DFT results

At the rVV10 level, ScBi4SbTe9 in Cm shows a unit cell volume (Z = 2) of 1051 Å³.
At the r²SCAN level, RbMn2Cl2F5 in I4/mmm, No. 139 shows a unit cell volume of 353.2 Å³, a number of atoms in the cell of 20 and a volume per atom of 17.66 Å³.
According to PBEsol0, Na4AgCl5 in R-3m, No. 166 has a cell volume V (hexagonal axes, 30 atoms) of 644.2 Å³.
At the PBEsol level, InGa2Al2BAs6 in Cm shows a volume of the unit cell of 527.1 Å³ and a number of formula units Z of 2.
According to PBEsol, BaRhRuSn2 in P4/nmm, No. 129 has a unit-cell volume (10 atoms) of 226.6 Å³ and a volume per atom of 22.66 Å³.
According to PBE, NaPt4Sb2 in R-3m, No. 166 has a unit cell volume (hexagonal axes) of 428.9 Å³, a number of formula units Z of 3 and a volume per atom of 20.43 Å³.
At the PBE level, W4CoAl7 in Imm2, No. 44 shows a unit cell volume of 357.1 Å³, a number of formula units Z of 2 and a volume per atom of 14.88 Å³.
At the HSE06 level, ScBi2SeS3Cl in Cm shows a unit cell volume (16 atoms) of 406.2 Å³ and a volume per atom of 25.39 Å³.